| Crystal | Space group | Method | Result |
|---|---|---|---|
| tetradymite Bi2Te2S | - | r²SCAN+rVV10 | phonon entropy at 50 K 47.0 J/(mol K); phonon entropy at 100 K 107.0 J/(mol K); phonon entropy at 200 K 184.5 J/(mol K); phonon entropy at 298 K 232.5 J/(mol K); phonon entropy at 600 K 318.5 J/(mol K); phonon entropy at 1000 K 382.0 J/(mol K) |
| Mo-Ni-Rh compound MoNi2Rh6 | C2/m | DFT (r2SCAN) | ΔE_hull 51 meV atom⁻¹; atomization energy per atom 5.36 eV/atom; DOS(E_F) 1.02 per eV per atom; bare Sommerfeld coefficient 21.69 mJ/(mol K²); ρ_calc 11.58 g/cm3 |
| SrLaNi4 | F-43m | PBEsol+DMFT | electronic specific heat coefficient C_el/T 23.004 mJ/(mol K²) |
| Mo-Rh-Pd compound MoRhPd | I4mm | DFT (r2SCAN) | ΔE_hull 63 meV atom⁻¹; atomization energy per atom 5.16 eV/atom; DOS(E_F) 0.90 per eV per atom; bare Sommerfeld coefficient 6.36 mJ/(mol K²); ρ_calc 11.54 g/cm3 |